K2LiMnBr5 [Cmc21] by r2SCAN+U+rVV10 => unit cell volume 1048 Å³, number of atoms in the cell 36
Ba2Pd3O4Cl2 [#139] by r²SCAN => unit cell volume (Z = 2) 457.6 Å³
ScGaO [#129] by r²SCAN => unit cell volume 95.88 Å³, number of formula units Z 2
Ca2AcPd [#62] by r²SCAN => unit cell volume 540.2 Å³, number of atoms in the cell 16
Ba2InSbSe5 [#36] by MS2 => unit cell volume 1086 Å³, number of atoms in the cell 36
TiVS2Se2 [#156] by PBE+D3(BJ) => unit cell volume 113.0 Å³, number of formula units Z 1
CsNa2As [R3m] by SevenNet-0 (machine-learned potential) => unit cell volume (hexagonal axes) 457.8 Å³, number of formula units Z 3, volume per atom 38.15 Å³
LaAu2GeSi [#107] by vdW-DF3-opt2 => unit cell volume 201.9 Å³, number of formula units Z 2
Li3FeN2 [P21/m] by r²SCAN => unit cell volume (Z = 2) 111.2 Å³
AgZnBiO4 [#82] by PBEsol => unit cell volume (14 atoms) 224.5 Å³
SiC [#156] by PET-OMat-S (machine-learned potential) => unit cell volume 65.52 Å³, number of formula units Z 3, volume per atom 10.92 Å³
berndtite (SnS2) [#164] by vdW-DF-cx => unit cell volume (Z = 1) 68.22 Å³
Nb2Pt3Se8 [#55] by HSE06 => unit cell volume 607.6 Å³, number of formula units Z 2
Ce2Al3Ge4 [#64] by r²SCAN => unit cell volume 727.2 Å³, number of formula units Z 4
Hg2Cd3Se5 [#160] by PBEsol => unit cell volume (hexagonal axes) 856.6 Å³, number of formula units Z 3
NaNiInCl6 [#163] by r2SCAN+U => unit cell volume (18 atoms) 430.4 Å³
FeAlGe [Pnma] by r²SCAN => unit cell volume (12 atoms) 156.7 Å³, volume per atom 13.06 Å³
NiNb7V7AsO32 [P1] by r2SCAN+U => unit cell volume (Z = 1) 508.3 Å³
ZrHf3C4 [#65] by PBEsol => unit cell volume (16 atoms) 197.6 Å³
Zr4Si3Ge [#10] by PBE => unit cell volume 149.0 Å³, number of formula units Z 1
Ba2ZnWO6 [Fm-3m] by rev-vdW-DF2 => unit cell volume (Z = 4) 538.8 Å³
KHg2AlS4 [#23] by LDA => unit cell volume 380.8 Å³, number of formula units Z 2
Sc2Se2Te [#71] by r²SCAN => unit cell volume (Z = 2) 271.3 Å³, volume per atom 27.13 Å³
MgTl2SiTe2Se2 [#5] by AM05 => unit cell volume 470.2 Å³, number of formula units Z 2
KNa2ZnH5 [Immm] by PBEsol => unit cell volume 229.0 Å³, number of atoms in the cell 18
CaCu4In [#216] by r²SCAN => unit cell volume 371.0 Å³, number of atoms in the cell 24, volume per atom 15.46 Å³
NaFeO2 [#33] by PBE => unit cell volume 221.1 Å³, number of atoms in the cell 16
BeMnAl2O6 [#14] by HSE06 => unit cell volume (40 atoms) 337.2 Å³
LiAuI4 [#14] by optB86b-vdW => unit cell volume 401.8 Å³, number of atoms in the cell 12, volume per atom 33.48 Å³
KTl3Te2SeS [P21] by r2SCAN+rVV10 => unit cell volume 486.6 Å³, number of formula units Z 2
MgSnAs2 [#115] by r²SCAN => unit cell volume 110.1 Å³, number of formula units Z 1
SnCd3Se3Te [#99] by LDA => unit cell volume (Z = 1) 192.2 Å³